Compound  Space group  Theory  Result
monoclinic Cd₄Hg₂S₂Te₃Se  Cm  r2SCAN  volume of the unit cell (24 atoms) 741.6 Å³; volume per atom 30.90 Å³
CuAu-ordered GaInSb₂  P-4m2  LDA  unit-cell volume 122.9 Å³; number of formula units Z 1; volume per atom 30.72 Å³
monoclinic ULi₂KCl₆  C2/c  r2SCAN+U  unit cell volume 1246 Å³; number of formula units Z 4; volume per atom 31.15 Å³
rhombohedral Al₃GaSbAs₃  R3m  LDA  conventional cell volume (hexagonal axes) 568.2 Å³; number of atoms in the cell 24
half-Heusler BiNiSc  -  r2SCAN  unit cell volume 239.5 Å³; number of atoms in the cell 12; volume per atom 19.96 Å³
orthorhombic Hg₂AsBr  Pmma  r2SCAN+rVV10  volume of the unit cell (Z = 4) 485.1 Å³
monoclinic Co₃Cu₂O₄  Pc  r2SCAN+U  cell volume V 213.7 Å³; number of atoms in the cell 18
hexagonal Mg₂Cs₂Br₃I₃  P-6m2  PET-OMat-S (machine-learned potential)  volume of the conventional unit cell 402.0 Å³; number of formula units Z 1; volume per atom 40.20 Å³
orthorhombic Mg₂BaSe₃  Immm  rMS-RPBEl  conventional cell volume (12 atoms) 327.7 Å³
Ga2AlPAs2  I-4m2  r2SCAN  volume of the conventional unit cell 263.4 Å³; number of atoms in the cell 12
tetragonal MoYGe  P4/nmm  PET-OMat-S (machine-learned potential)  volume of the conventional unit cell 119.8 Å³; number of formula units Z 2
orthorhombic In₂TeN  Imma  r2SCAN  unit cell volume (Z = 4) 458.3 Å³